Computed values

Crystal  Space group  Theory  Unit-cell volume (hexagonal axes) [Å³]  Number of atoms in the cell  Volume per atom [Å³]
Nb9V  R-3m  DFT (r2SCAN)  530.7  30  17.69